Simulation summary

According to r²SCAN, the Ca-Ni-Cu-Sn compound Ca2Ni3CuSn4 [P-4m2, no. 115] has a N(EF) with SOC of 0.48 per eV per atom.
According to r²SCAN, LaRh2GaSn [P4/nmm] has a N(EF) with SOC of 0.77 per eV per atom.
At the r²SCAN level, Sc6TeSe5 [C2/m] shows a N(EF) with SOC of 0.57 per eV per atom.
At the r2SCAN+rVV10 level, CuAl5Po8 [C2] shows a N(EF) with SOC of 0.005 per eV per atom.
At the r²SCAN level, CuAuSb (copper gold antimonide) [P4/nmm, no. 129] shows a N(EF) with SOC of 0.38 per eV per atom.
At the r2SCAN+rVV10 level, Tl3MnSe4 (thallium manganese selenide) [I-43m, no. 217] shows a N(EF) with SOC of 0.23 per eV per atom.
According to r²SCAN, Ta2NbC3 (tantalum niobium carbide) [Immm, no. 71] has a N(EF) with SOC of 0.31 per eV per atom and a cohesive energy including spin-orbit coupling of 8.04 eV atom⁻¹.
According to r²SCAN, Zr5VSb2 (zirconium vanadium antimonide) [I4/mcm, no. 140] has a N(EF) with SOC of 0.86 per eV per atom.
At the r2SCAN+rVV10 level, BiGeLa4S2 [P2/m, no. 10] shows a N(EF) with SOC of 0.32 per eV per atom.
At the r²SCAN level, the Ti-V-Pt compound Ti2VPt [P4_2/mmc, no. 131] shows a N(EF) with SOC of 0.93 per eV per atom and a cohesive energy including spin-orbit coupling of 5.40 eV atom⁻¹.
According to r²SCAN, Ba2NiPt6Si [R-3m] has a N(EF) with SOC of 0.38 per eV per atom.
At the r2SCAN+rVV10 level, CsFePuSe3 (cesium iron plutonium selenide) [Cmcm, no. 63] shows a N(EF) with SOC of 0.34 per eV per atom.